DFT results

BaLa₂MnO₆ (P2₁) / r²SCAN+U / cell volume (40 atoms): 594.8 Å³
SrGaB₂O₆ (R3̄) / HSE06 / cell volume (hexagonal axes): 341.6 Å³ / number of atoms in the cell: 30 / volume per atom: 11.39 Å³
BeCdGeO₄ (I4̄) / r²SCAN+D3(BJ) / cell volume: 167.1 Å³ / number of formula units Z: 2
Rb3Pt2Sc3S10 (Cm) / r2SCAN / cell volume: 915.8 Å³ / number of formula units Z: 2
PbTa₃S₆ (P6₃/mcm) / r2SCAN / cell volume: 436.2 Å³ / number of formula units Z: 2
MgCd₄Te₂S₃ (Cm) / r2SCAN / cell volume: 569.9 Å³ / number of formula units Z: 2
NaLi2SeCl (I4mm) / PET-OMAD-S (machine-learned potential) / cell volume (Z = 2): 219.9 Å³
YZrAs (I4/mmm) / PBEsol / cell volume (Z = 4): 256.0 Å³ / volume per atom: 21.34 Å³
LiNiSb₂ (P3̄m1) / r2SCAN / cell volume: 80.24 Å³ / number of atoms in the cell: 4
TaV4N5 (P-6m2) / PET-OMat-S (machine-learned potential) / cell volume (10 atoms): 91.24 Å³
Ba2MgTeO6 (Fm-3m) / r²SCANh / cell volume (Z = 4): 534.4 Å³
NbRu₄Al₃ (Cmmm) / PET-MAD-S 1.6 (machine-learned potential) / cell volume (32 atoms): 446.2 Å³
HfZrNb₂Sn₂ (Fmm2) / r²SCAN+D3(BJ)-ATM / cell volume: 500.7 Å³ / number of atoms in the cell: 24
LuScN₂ (P3m1) / PBEsol / cell volume (12 atoms): 144.7 Å³ / volume per atom: 12.06 Å³
Al₂AmSi₂O₈ (P3̄c1) / r2SCAN / cell volume: 360.4 Å³ / number of formula units Z: 2
Cd₃Se₂S (Imm2) / PET-OMAD-S (machine-learned potential) / cell volume: 323.4 Å³ / number of atoms in the cell: 12
CuAl₂AsTe₂ (I4̄m2) / HSE06 / cell volume: 311.5 Å³ / number of formula units Z: 2
Hf₆BeSb₂ (P6̄2m) / r²SCAN+rVV10 / cell volume (Z = 1): 181.5 Å³ / volume per atom: 20.17 Å³
YIn5 (Cmmm) / r2SCAN / cell volume (12 atoms): 301.7 Å³
1T-TiS₂ (P3̄m1) / GFN1-xTB (tight binding) (remark: doubtful: it relaxed to a cell whose proportions differ from the given one's by over 8%) / cell volume (Z = 1): 51.97 Å³ / volume per atom: 17.32 Å³
Ca₂OF₂ (P3̄m1) / r2SCAN / cell volume (5 atoms): 68.00 Å³
AlCu (P6̄m2) / EAM (force field) / cell volume: 25.70 Å³ / number of formula units Z: 1
Mg15Ti16RuO48 (P1) / r2SCAN / cell volume: 816.8 Å³ / number of formula units Z: 1
CuRu₃ (R3̄m) / PBEsol / cell volume (hexagonal axes): 156.8 Å³ / number of atoms in the cell: 12 / volume per atom: 13.07 Å³
Y₇HfGeW₇O₃₂ (P1) / r²SCAN+U / cell volume (48 atoms): 602.9 Å³ / volume per atom: 12.56 Å³
CdSb2 (I4122) / r²SCAN+rVV10 / cell volume (12 atoms): 377.3 Å³
VCu3 (Pm-3m) / LDA / cell volume: 47.23 Å³ / number of formula units Z: 1
Rb4K4SeS3 (Pm) / r2SCAN / cell volume: 400.6 Å³ / number of atoms in the cell: 12
Sr₂AlTaO₆ (P4/mcc) / PBEsol / cell volume (Z = 2): 237.4 Å³
Cs₂H₄AsPO₈ (Pm) / PBE / cell volume (Z = 1): 257.6 Å³
TiHf₂B₆ (P6/mmm) / r2SCAN / cell volume (9 atoms): 85.24 Å³
BaCaAu₂Sn₂ (P3̄m1) / r2SCAN / cell volume: 163.0 Å³ / number of formula units Z: 1